Computed values

hexagonal LaPd5 in P6/mmm, No. 191; r2SCAN; lanthanum 5d density of states at the Fermi energy per eV per lanthanum atom 0.22; lanthanum 4f density of states at the Fermi energy per eV per lanthanum atom 0.036; palladium 4d density of states at the Fermi energy per eV per palladium atom 1.03
tetragonal Ba2Au4In2Ga in I4/mmm, No. 139; r2SCAN; barium 5d density of states at the Fermi energy per eV per barium atom 0.56; gold 5d density of states at the Fermi energy per eV per gold atom 0.052; indium 5s density of states at the Fermi energy per eV per indium atom 0.063; indium 5p density of states at the Fermi energy per eV per indium atom 0.67; gallium 4s density of states at the Fermi energy per eV per gallium atom 0.071; gallium 4p density of states at the Fermi energy per eV per gallium atom 0.30
triclinic K8Li3Cr4O16 in P1, No. 1; r²SCAN+U; chromium 3d density of states at the Fermi energy per eV per chromium atom 1.09; oxygen 2p density of states at the Fermi energy per eV per oxygen atom 0.25
orthorhombic ZrRuAl in Cmcm, No. 63; r2SCAN; zirconium 4d density of states at the Fermi energy per eV per zirconium atom 0.56; ruthenium 4d density of states at the Fermi energy per eV per ruthenium atom 0.45; aluminum 3p density of states at the Fermi energy per eV per aluminum atom 0.42
Fe2Co3Ni2 in C2/m; r2SCAN; iron 3d density of states at the Fermi energy per eV per iron atom 0.56; cobalt 3d density of states at the Fermi energy per eV per cobalt atom 0.60; nickel 3d density of states at the Fermi energy per eV per nickel atom 0.67
tetragonal Ag2PO4 in I4/mmm, No. 139; r2SCAN; silver 4d density of states at the Fermi energy per eV per silver atom 0.60; phosphorus 3p density of states at the Fermi energy per eV per phosphorus atom 0.016; oxygen 2p density of states at the Fermi energy per eV per oxygen atom 0.33
Ca2NiPtZn in Imm2; r2SCAN; calcium 3d density of states at the Fermi energy per eV per calcium atom 0.32; nickel 3d density of states at the Fermi energy per eV per nickel atom 0.44; platinum 5d density of states at the Fermi energy per eV per platinum atom 0.16; zinc 3d density of states at the Fermi energy per eV per zinc atom 0.011
rhombohedral LaRhAs2 in R-3m, No. 166; r2SCAN; lanthanum 5d density of states at the Fermi energy per eV per lanthanum atom 0.050; lanthanum 4f density of states at the Fermi energy per eV per lanthanum atom 0.007; rhodium 4d density of states at the Fermi energy per eV per rhodium atom 0.058; arsenic 4s density of states at the Fermi energy per eV per arsenic atom 0.006; arsenic 4p density of states at the Fermi energy per eV per arsenic atom 0.023
MgZrTi in P4/nmm; r2SCAN; zirconium 4d density of states at the Fermi energy per eV per zirconium atom 1.14; titanium 3d density of states at the Fermi energy per eV per titanium atom 1.19
La5In2Ge2 in Cmce; r2SCAN; lanthanum 5d density of states at the Fermi energy per eV per lanthanum atom 0.97; lanthanum 4f density of states at the Fermi energy per eV per lanthanum atom 0.095; indium 5s density of states at the Fermi energy per eV per indium atom 0.038; indium 5p density of states at the Fermi energy per eV per indium atom 0.75; germanium 4s density of states at the Fermi energy per eV per germanium atom 0.018; germanium 4p density of states at the Fermi energy per eV per germanium atom 0.27
triclinic In6IrCl10 in P-1, No. 2; r²SCAN+rVV10; indium 5s density of states at the Fermi energy per eV per indium atom 0.15; indium 5p density of states at the Fermi energy per eV per indium atom 0.094; iridium 5d density of states at the Fermi energy per eV per iridium atom 0.019; chlorine 3p density of states at the Fermi energy per eV per chlorine atom 0.088
Pd8Cu2Ge in C2/m; r2SCAN; palladium 4d density of states at the Fermi energy per eV per palladium atom 0.73; copper 3d density of states at the Fermi energy per eV per copper atom 0.21; germanium 4s density of states at the Fermi energy per eV per germanium atom 0.072; germanium 4p density of states at the Fermi energy per eV per germanium atom 0.20
orthorhombic Y3RhIr2ZnIn2 in Amm2, No. 38; r2SCAN; yttrium 4d density of states at the Fermi energy per eV per yttrium atom 0.70; rhodium 4d density of states at the Fermi energy per eV per rhodium atom 0.52; iridium 5d density of states at the Fermi energy per eV per iridium atom 0.44; zinc 3d density of states at the Fermi energy per eV per zinc atom 0.011; indium 5s density of states at the Fermi energy per eV per indium atom 0.046; indium 5p density of states at the Fermi energy per eV per indium atom 0.72
tetragonal Hf2RhAu in P4/mmm, No. 123; r2SCAN; hafnium 5d density of states at the Fermi energy per eV per hafnium atom 0.97; rhodium 4d density of states at the Fermi energy per eV per rhodium atom 0.58; gold 5d density of states at the Fermi energy per eV per gold atom 0.13
Sc2Fe5C4 in Fmmm; r2SCAN; scandium 3d density of states at the Fermi energy per eV per scandium atom 0.94; iron 3d density of states at the Fermi energy per eV per iron atom 0.92; carbon 2p density of states at the Fermi energy per eV per carbon atom 0.14
tetragonal ScZrIn6 in P4/mmm, No. 123; r2SCAN; scandium 3d density of states at the Fermi energy per eV per scandium atom 0.47; zirconium 4d density of states at the Fermi energy per eV per zirconium atom 0.57; indium 5s density of states at the Fermi energy per eV per indium atom 0.099; indium 5p density of states at the Fermi energy per eV per indium atom 0.17
DyIrIn in P-62m; r2SCAN; dysprosium 5d density of states at the Fermi energy per eV per dysprosium atom 0.62; iridium 5d density of states at the Fermi energy per eV per iridium atom 0.45; indium 5s density of states at the Fermi energy per eV per indium atom 0.044; indium 5p density of states at the Fermi energy per eV per indium atom 0.53
orthorhombic TaBe in Cmcm, No. 63; r2SCAN; tantalum 5d density of states at the Fermi energy per eV per tantalum atom 0.91
monoclinic BaPdSi4 in C2/m, No. 12; r2SCAN; barium 5d density of states at the Fermi energy per eV per barium atom 0.12; palladium 4d density of states at the Fermi energy per eV per palladium atom 0.11; silicon 3p density of states at the Fermi energy per eV per silicon atom 0.12
tetragonal LaIrPdGe2 in P4/nmm, No. 129; r2SCAN; lanthanum 5d density of states at the Fermi energy per eV per lanthanum atom 0.67; lanthanum 4f density of states at the Fermi energy per eV per lanthanum atom 0.076; iridium 5d density of states at the Fermi energy per eV per iridium atom 0.45; palladium 4d density of states at the Fermi energy per eV per palladium atom 0.32; germanium 4s density of states at the Fermi energy per eV per germanium atom 0.039; germanium 4p density of states at the Fermi energy per eV per germanium atom 0.43
tetragonal Ni3In in I4/mmm, No. 139; r2SCAN; nickel 3d density of states at the Fermi energy per eV per nickel atom 1.04; indium 5s density of states at the Fermi energy per eV per indium atom 0.032; indium 5p density of states at the Fermi energy per eV per indium atom 0.20
orthorhombic CrAu6Al2 in Fmmm, No. 69; r2SCAN; chromium 3d density of states at the Fermi energy per eV per chromium atom 0.48; gold 5d density of states at the Fermi energy per eV per gold atom 0.057; aluminum 3p density of states at the Fermi energy per eV per aluminum atom 0.24
orthorhombic CoNi6Pt5 in Immm, No. 71; r2SCAN; cobalt 3d density of states at the Fermi energy per eV per cobalt atom 1.23; nickel 3d density of states at the Fermi energy per eV per nickel atom 1.46; platinum 5d density of states at the Fermi energy per eV per platinum atom 0.60
Ba4Pd3Au in Pmm2; r2SCAN; barium 5d density of states at the Fermi energy per eV per barium atom 0.49; palladium 4d density of states at the Fermi energy per eV per palladium atom 0.069; gold 5d density of states at the Fermi energy per eV per gold atom 0.027